amorphous LiNbO3 / r2SCAN+rVV10 (remark: a learned potential made the glass) / mass density: 3.89 g/cm^3